compound, symmetry, case, theory, result
Cu₂WSe₄, P4̄2m, -, HSE06+SOC, "thermopower S (undoped, a direction, 900 K) 256 μV K⁻¹; undoped c-axis Seebeck coefficient at 900 K -268 μV K⁻¹"
GaGeS, R3̄m, at 300 K, r²SCAN+rVV10, lattice contribution to the thermal conductivity along a within one grain of size 100 nm 12 W/(m·K); b-axis κph within one 100 nm crystallite 12 W/(m·K); lattice contribution to the thermal conductivity along c within one grain of size 100 nm 0.89 W/(m·K)
Sr₄Ce₃PuN₈, R3̄m, -, r²SCAN shifted to the HSE06 gap, ordinary-ray index of refraction at a wavelength of 589 nm 3.38; real part of the refractive index for E ∥ c at 589 nm 2.86
ZnCl₂, I4̄2d, at 300 K, r²SCAN+rVV10, lattice contribution to the thermal conductivity along a within one grain of size 100 nm 0.80 W/(m·K); b-axis κph within one 100 nm crystallite 0.80 W/(m·K); lattice contribution to the thermal conductivity along c within one grain of size 100 nm 1.4 W/(m·K)
Mg₃Ta₂O₈, I4₁/a, (100) face, DFT (r2SCAN), E_surf 1.23 J/m2
AgCu₂NbSe₄, P4̄2m, "silver-site gadolinium, in the growth that favours it most", r²SCAN+rVV10 with HSE06 band edges, formation energy (EF = Eg/2) 3.16 eV
SrV₂TeO₈, C2/m, -, DFT (r2SCAN), bulk modulus K 51 GPa
Zr₄RhAg, P4/mmm, -, DFT (r2SCAN), single-crystal elastic constant C11 181 GPa; single-crystal elastic constant C12 96.6 GPa; single-crystal elastic constant C13 97.8 GPa; single-crystal elastic constant C33 156 GPa; single-crystal elastic constant C44 62.5 GPa; single-crystal elastic constant C66 42.4 GPa